## intermetallic Co₃Ni₃Rh₂ in Pmmn, #59
r²SCAN results
electrons per atom (filled shells, Co 3d): 7.7
band centre from the Fermi level (filled shells, Co 3d): -2.95 eV
electrons per atom (filled shells, Ni 3d): 8.8
band centre from the Fermi level (filled shells, Ni 3d): -2.33 eV
electrons per atom (filled shells, Rh 4d): 8.4
band centre from the Fermi level (filled shells, Rh 4d): -3.17 eV